First-principles data

| Formula | Symmetry | Method | Result |
|---|---|---|---|
| orthorhombic cadmium stannate | - | RPBE | volume of the conventional unit cell (Z = 2) 193.2 Å³; volume per atom 13.80 Å³ |
| trigonal WMoAl10 | P312 | PET-OMat-S (machine-learned potential) | volume of the conventional unit cell (12 atoms) 184.6 Å³ |
| 4H-SnSe2 | P63mc | rVV10 | unit cell volume 161.8 Å³; number of atoms in the cell 6 |
| monoclinic Ti2Ni3 | C2/m | r2SCAN | cell volume (Z = 2) 125.2 Å³; volume per atom 12.52 Å³ |
| orthorhombic RbCdAuS2 | Pcca | PBE | unit cell volume 582.0 Å³; number of formula units Z 4; volume per atom 29.10 Å³ |
| cubic Fr2AgBiCl6 | Fm-3m | r²SCAN+D3(BJ)-ATM | unit cell volume 1261 Å³; number of formula units Z 4; volume per atom 31.52 Å³ |
| rhombohedral Mg4PdAu2 | R-3m | r2SCAN | unit cell volume (hexagonal axes) 390.3 Å³; number of formula units Z 3; volume per atom 18.59 Å³ |
| β-brass (CuZn) | Pm-3m | MACE-MPA-0 (machine-learned potential) | unit-cell volume 26.03 Å³; number of formula units Z 1 |
| tetragonal Na2MnGeS4 | I-4 | HSE06 | unit cell volume (16 atoms) 386.3 Å³ |
| rhombohedral TiVSi2 | R-3m | PET-MAD-S 1.6 (machine-learned potential) | unit-cell volume (hexagonal axes, 12 atoms) 182.6 Å³ |
| L1₀-ordered AgAu | - | PBE | cell volume (2 atoms) 35.62 Å³ |
| zincblende indium nitride | - | MS2 | conventional cell volume (8 atoms) 124.4 Å³; volume per atom 15.55 Å³ |